Simulation summary

compound & symmetry & case & theory & remark & result \\
\hline
Sr$_6$MgW$_4$O$_{18}$ & P1 & - & r2SCAN+U & - & electron DOS effective mass 12 m_0; effective DOS N$_c$ (T = 300 K) 1.1e+21 cm⁻³; splitting between the lowest and second-lowest conduction bands 0.02 eV; hole effective mass m$_h$* 41 m_0; density of states effective mass of holes 17 m_0; N$_v$ at 300 K 1.8e+21 cm⁻³ \\
AlN & P42/mnm & - & r2SCAN with HSE06 band edges & only lower bounds & p-type pinning level above the valence band edge 0.35 eV; n-type pinning energy below the conduction band minimum -0.65 eV \\
Ti$_2$ZnGa & Fm$\bar{3}$m & - & r2SCAN & - & calculated band gap 0.00 eV \\
KTbP$_2$O$_7$·2H$_2$O & P2$_1$/c & - & r2SCAN shifted to the HSE06 gap & - & n (λ = 589 nm, E at 36° to a) 1.56; refractive index n for 589 nm light polarised at 33° to the c axis 1.57; n$_b$(589 nm) 1.57 \\
MgZn$_6$S$_6$Se & R3m & (0001)-plane biaxial strain: +2%, cell clamped out of plane & r2SCAN & - & calculated band gap 2.09 eV \\
CeCmZr$_2$O$_7$ & Imma & - & HSE06 & - & calculated smallest valence-to-conduction band separation at the same k-point 2.93 eV \\
ScNi$_2$Al & P6$_3$/mmc & - & r2SCAN & - & 450 nm reflectance 45 %; 550 nm reflectance 45 %; 633 nm reflectance 47 %; 650 nm reflectance 48 % \\
K2Co(NO2)2Cl2 & P-1 & - & r2SCAN+U & - & valence-band separation E$_{v1}$ − E$_{v2}$ within the VBM spin channel 0.58 eV \\
U$_2$SbN$_2$ & I4/mmm & - & r2SCAN & - & density of states at the Fermi energy 0.47 per eV per atom \\
Ag$_2$SiS$_3$ & P2$_1$/c & - & r2SCAN & - & square root of the per-axis mean-square displacement (MSD) of Ag at 0 K 0.057 angstrom; square root of the per-axis mean-square displacement (MSD) of Si at 0 K 0.051 angstrom; square root of the per-axis mean-square displacement (MSD) of S at 0 K 0.057 angstrom \\
ordered In$_{0.125}$Ga$_{0.875}$Sb & Pmm2 & neutral In antisite on the Ga site (In$_{Ga}$) (site 3 of 5), 32-atom cell, μ$_i$ = μ$_i$(pure element) & r2SCAN & doubtful: it includes the strain energy of another functional's geometry & formation enthalpy 0.11 eV \\
HfTi$_3$N & Pmn2$_1$ & (001) slab, top layer HfTi$_3$, then N and, on the other side, top layer N, then HfTi$_3$ & r2SCAN & - & surface energy γ̄ (mean of top and bottom surfaces) 2.47 J m⁻²; mean surface stress (f$_{xx}$ + f$_{yy}$)/2 (tension positive) 1.1 N/m \\